Computed values

| crystal | space group | system | functional | mean electron effective mass [electron masses] |
|---|---|---|---|---|
| K2HfSnS4 | P2/m | - | r2SCAN+rVV10 | 0.66 |
| AlAg$_{2}$BS$_{4}$ | I-4 | - | mTASK | 0.42 |
| CrKF$_{6}$ | R-3 | - | r2SCAN+U | 13.00 |
| SbCl$_{5}$ | P2$_{1}$/c | at p = 1 GPa | HSE06+D3(BJ) | 0.99 |